DFT results

| Crystal | Space group | Case | Theory | Result | experiment |
|---|---|---|---|---|---|
| Pt2Ni5 | C2/m | (100) surface, 7.9 Å film | PBEsol+DMFT | Sommerfeld coefficient γ 123.90 mJ/(mol K²) | - |
| Ru<sub>3</sub>CuGa<sub>4</sub> | No. 47 | - | r²SCAN | E<sub>hull</sub> 10 meV atom⁻¹; E<sub>coh</sub> per atom 4.59 eV atom⁻¹; D(E<sub>F</sub>) 0.23 per eV per atom; γ<sub>band</sub> 4.40 mJ/(mol K²); ρ 9.94 g cm⁻³ | - |
| CrMo<sub>2</sub>Se<sub>4</sub>S<sub>2</sub> | No. 7 | - | r2SCAN+rVV10 | C<sub>V</sub> at 50 K 36.9 J/(mol K); C<sub>V</sub> at 100 K 108.0 J/(mol K); C<sub>V</sub> at 200 K 179.1 J/(mol K); C<sub>V</sub> at 298 K 201.6 J/(mol K); C<sub>V</sub> at 600 K 218.7 J/(mol K); C<sub>V</sub> at 1000 K 222.3 J/(mol K) | - |
| cotunnite-type CaH<sub>2</sub> | No. 62 | - | r2SCAN, harmonic, at constant volume | harmonic heat capacity C<sub>V</sub> at 298 K (r2SCAN) 37.8 J/(mol K) | heat capacity = 41 J/(mol K) (298.15 K) |
| Hf2Zr3Ga3 | P63/mcm | - | r²SCAN | E<sub>hull</sub> 0.0 meV atom⁻¹; E<sub>coh</sub> per atom 5.35 eV atom⁻¹; D(E<sub>F</sub>) 0.76 per eV per atom; γ<sub>band</sub> 14.32 mJ/(mol K²); ρ 8.69 g cm⁻³; formation energy per atom including spin-orbit coupling -0.565 eV atom⁻¹ | - |
| ordered NiSn<sub>1.25</sub>Ge<sub>0.75</sub> | No. 215 | - | PBEsol+DMFT | Sommerfeld coefficient γ 2.259 mJ/(mol K²) | - |
| Ti4SiPN2 | P-6m2 | - | r²SCAN | E<sub>hull</sub> 81 meV atom⁻¹; E<sub>coh</sub> per atom 5.96 eV atom⁻¹; D(E<sub>F</sub>) 0.35 per eV per atom; γ<sub>band</sub> 6.48 mJ/(mol K²); ρ 4.72 g cm⁻³ | - |
| Nb3W5 | Im-3m | on the lattice of V3W5 | PBEsol+DMFT | Sommerfeld coefficient γ 8.368 mJ/(mol K²) | - |
| BaPdZn | No. 198 | - | r²SCAN | E<sub>hull</sub> 32 meV atom⁻¹; E<sub>coh</sub> per atom 3.05 eV atom⁻¹; D(E<sub>F</sub>) 0.68 per eV per atom; γ<sub>band</sub> 4.77 mJ/(mol K²); ρ 6.31 g cm⁻³ | - |
| Rh<sub>6</sub>NiAl<sub>5</sub> | No. 65 | - | PBEsol+DMFT | Sommerfeld coefficient γ 22.28 mJ/(mol K²) | - |
| Ca<sub>2</sub>Ir<sub>2</sub>ZnSn<sub>3</sub> | No. 8 | - | r²SCAN | E<sub>hull</sub> 15 meV atom⁻¹; E<sub>coh</sub> per atom 4.28 eV atom⁻¹; D(E<sub>F</sub>) 0.41 per eV per atom; γ<sub>band</sub> 7.76 mJ/(mol K²); ρ 8.53 g cm⁻³; formation energy per atom including spin-orbit coupling -0.564 eV atom⁻¹ | - |
| CaLa<sub>2</sub>Y<sub>4</sub> | No. 166 | - | r²SCAN | E<sub>hull</sub> 43 meV atom⁻¹; E<sub>coh</sub> per atom 3.73 eV atom⁻¹; D(E<sub>F</sub>) 0.85 per eV per atom; γ<sub>band</sub> 13.93 mJ/(mol K²); ρ 4.44 g cm⁻³ | - |
| Ti<sub>4</sub>NiCu | No. 123 | - | PBEsol+DMFT | Sommerfeld coefficient γ 11.832 mJ/(mol K²) | - |
| Sr2CuS3 | Immm | - | PBEsol+DMFT | Sommerfeld coefficient γ 1.680 mJ/(mol K²) | - |
| KLiTiSe3 | C2/c | - | r2SCAN+rVV10 | vibrational entropy at 50 K 33.6 J/(mol K); vibrational entropy at 100 K 87.0 J/(mol K); vibrational entropy at 200 K 167.4 J/(mol K); vibrational entropy at 298 K 222.0 J/(mol K); vibrational entropy at 600 K 322.8 J/(mol K); vibrational entropy at 1000 K 398.4 J/(mol K) | - |
| Y2Rh4InGe3 | P-4m2 | - | r²SCAN | E<sub>hull</sub> 72 meV atom⁻¹; E<sub>coh</sub> per atom 5.25 eV atom⁻¹; D(E<sub>F</sub>) 0.72 per eV per atom; γ<sub>band</sub> 16.9 mJ/(mol K²); ρ 8.40 g cm⁻³ | - |
| V<sub>6</sub>GaSb | No. 38 | - | r²SCAN | E<sub>hull</sub> 76 meV atom⁻¹; E<sub>coh</sub> per atom 4.38 eV atom⁻¹; D(E<sub>F</sub>) 0.52 per eV per atom; γ<sub>band</sub> 9.84 mJ/(mol K²); ρ 7.19 g cm⁻³; formation energy per atom including spin-orbit coupling -0.201 eV atom⁻¹ | - |
| RaAc<sub>2</sub>O<sub>4</sub> | No. 227 | - | r2SCAN, quasi-harmonic to first order, at constant pressure, with the electrons' part, if any | r2SCAN-calculated heat capacity Cp at 300 K 158.2 J/(mol K) | - |
| Ta<sub>4</sub>N<sub>5</sub> | No. 87 | - | r2SCAN, harmonic, at constant volume | harmonic heat capacity C<sub>V</sub> at 298 K (r2SCAN) 166.5 J/(mol K) | - |
| SrYIn | No. 129 | - | r²SCAN | E<sub>hull</sub> 47 meV atom⁻¹; E<sub>coh</sub> per atom 3.21 eV atom⁻¹; D(E<sub>F</sub>) 0.46 per eV per atom; γ<sub>band</sub> 3.24 mJ/(mol K²); ρ 4.47 g cm⁻³ | - |
| HfCoGa | P-62m | - | PBEsol+DMFT at 600 K with a fixed double counting | DMFT magnetic-ion character of the band-edge states (lesser of the two edge values, 0 if there is no gap or a broad band defines it) 0.00 %; electronic heat capacity coefficient by DMFT 6.69 mJ/(mol K²) | - |
| Mg<sub>2</sub>Ag<sub>9</sub>Zn | No. 123 | - | r²SCAN | E<sub>hull</sub> 8 meV atom⁻¹; E<sub>coh</sub> per atom 2.65 eV atom⁻¹; D(E<sub>F</sub>) 0.29 per eV per atom; γ<sub>band</sub> 8.0 mJ/(mol K²); ρ 8.75 g cm⁻³ | - |
| Mn<sub>3</sub>Al<sub>4</sub>Si<sub>2</sub> | No. 5 | - | r²SCAN | E<sub>hull</sub> 95 meV atom⁻¹; E<sub>coh</sub> per atom 3.92 eV atom⁻¹; D(E<sub>F</sub>) 0.42 per eV per atom; γ<sub>band</sub> 8.82 mJ/(mol K²); ρ 4.69 g cm⁻³ | - |
| HfNi<sub>4</sub>Zn | No. 216 | - | PBEsol+DMFT | Sommerfeld coefficient γ 12.762 mJ/(mol K²) | - |